crystal	space group	method	result
YIrSn	Pnma	r²SCAN	Sn rms displacement from equilibrium along a, ⟨u_a²⟩^(1/2), at 298 K 0.090 Å; u_rms(Sn) along b at 298 K 0.075 Å; root-mean-square displacement of tin along the c axis at 298 K 0.077 Å
S₂SnTe₂W	P1, triclinic	rVV10	N(E) within ~0.4 eV of EF 0.406 states/eV per atom